DFT results

Ag2ZnZr2F14 in C2/m
functional: r²SCAN
electron effective mass: 4.70 m_e

CsKAuSb in P2_1/m
functional: r²SCAN+rVV10
electron effective mass: 0.42 m_e

CsInO2 in R-3m
functional: mTASK
electron effective mass: 0.35 m_e

CdZnAsI in R3m
functional: r²SCAN+rVV10
electron effective mass: 0.14 m_e

C17H16N2O3 in P-1
functional: r²SCAN+rVV10
electron effective mass: 15.00 m_e

RbAgPo in P6_3/mmc
functional: r²SCAN+rVV10
electron effective mass: 0.03 m_e

KC2N2I in C2/m
functional: r²SCAN+rVV10
electron effective mass: 1.00 m_e

C16H6S6 in C2/c, at 3 GPa
functional: EV93
electron effective mass: 2.70 m_e

MnPdPtO6 in P-31c
functional: r²SCAN
electron effective mass: 1.00 m_e

Eu(OH)At in Pnma
functional: r²SCAN
electron effective mass: 0.25 m_e

CdPb4Se5 in I4/mmm
functional: rSCAN
electron effective mass: 0.21 m_e

Ba2SnO4 in Fddd
functional: SCAN+rVV10
electron effective mass: 0.42 m_e

RbNb4Br11 in Pmma
functional: r²SCAN+rVV10
electron effective mass: 2.60 m_e

WAlO4 in C2/m, +1.2% biaxial strain in the (001) plane
functional: v2-sregTM
remark: doubtful
electron effective mass: 3.78 m_e

Sr4SeTe3 in Cmmm, +2.4% uniaxial strain along [100], other dimensions held
functional: r²SCAN
remark: doubtful
electron effective mass: 0.37 m_e

NiSO4 (nickel sulfate) in Cmcm
functional: r²SCAN+U
electron effective mass: 5.60 m_e

CsLaCdS3 in Cmcm
functional: AM05
electron effective mass: 0.33 m_e

C5H8S3 in C2/c
functional: TASK
electron effective mass: 2.69 m_e

MgZnSe2 in I-42d
functional: r²SCAN+rVV10
electron effective mass: 0.18 m_e

InSe, sheet, +1.6% uniaxial strain along a shortest lattice vector, other dimensions held
functional: vdW-DF-C09
electron effective mass: 0.18 m_e

AuRhF6 in R-3
functional: r²SCAN
electron effective mass: 2.30 m_e

KMgRuCl6 in P312
functional: r²SCAN+rVV10
electron effective mass: 30.00 m_e

Tl2PbIn2Cl6 in C2/m
functional: r²SCAN+rVV10
electron effective mass: 0.48 m_e

CaBi2O(BO3)2 in Pnma
functional: r²SCAN+rVV10
electron effective mass: 0.58 m_e